Computed values

Within r2SCAN, Co2Cu5 [R-3m] is found to have a volume of the unit cell (hexagonal axes) of 236.4 Å³ and a number of formula units Z of 3. Within r2SCAN, La4GaGe2 [I-42d] is found to have a unit cell volume of 828.0 Å³, a number of formula units Z of 4 and a volume per atom of 29.57 Å³. RbNbWO₆ [#9] was studied in r2SCAN, where its cell volume (36 atoms) equals 565.2 Å³ and its volume per atom equals 15.70 Å³. Within r2SCAN, Ra2BaTiO5 [I4/mcm] is found to have a volume of the unit cell (Z = 4) of 673.6 Å³. MnAlF₅ [#63] was studied in PBE, where its cell volume V equals 352.0 Å³ and its number of atoms in the cell equals 28. ilmenite nickel titanate [#148] was studied in r2SCAN+D3, where its unit cell volume (hexagonal axes, Z = 6) equals 297.6 Å³ and its volume per atom equals 9.920 Å³. Within r2SCAN+rVV10, PbInSeI [#160] is found to have a cell volume (hexagonal axes, 12 atoms) of 410.9 Å³. Ca₂AcPaSe₆ [#146] was studied in r2SCAN+rVV10, where its unit cell volume (hexagonal axes, Z = 3) equals 927.9 Å³. InAl₃P₂SbAs [#38] was studied in r2SCAN, where its unit-cell volume equals 390.5 Å³ and its number of formula units Z equals 2. Within PBEsol, Ir₂RhAl₃ [#65] is found to have a unit cell volume (Z = 2) of 159.4 Å³. Within r2SCAN+rVV10, K₂HfBr₆ (potassium hexabromohafnate) [#87] is found to have a unit cell volume (18 atoms) of 570.4 Å³. rock-salt scandium nitride [#225] was studied in PBE, where its unit cell volume equals 91.76 Å³ and its number of formula units Z equals 4.